DFT results

Within r²SCAN+SOC, UPd2Ge2 [I4/mmm] is found to have a total magnetic moment of 0.00 μB per formula unit.
In4AsSe3 [I4/mmm] was studied in r²SCAN+rVV10, where its net magnetic moment equals 0.00 μB per formula unit.
Fe<sub>2</sub>Co [P-3m1, trigonal] was studied in v2-sregTM, where its net moment equals 6.94 μB/formula unit.
Within r²SCAN+rVV10, AuS2I [C2/m] is found to have a net moment per formula unit of 0.00 μB.